Computed values

[DFT (r2SCAN)] AuGa2 (100) surface (space group Fm-3m, No. 225), terminated by half a plane of Au over 2 Ga: tensile surface stress averaged over directions = 0.2 N/m